TlMgInCl6 [P312]
functional: PBEsol
lowest ω$_{opt}$(Γ) (< 0 if imaginary): 37.42 cm^-1
relative permittivity ε$_{r}$ (electronic contribution, averaged over directions): 3.279
long-wavelength refractive index n$_{∞}$ averaged over polarisation directions: 1.811
extraordinary minus ordinary refractive index: -0.009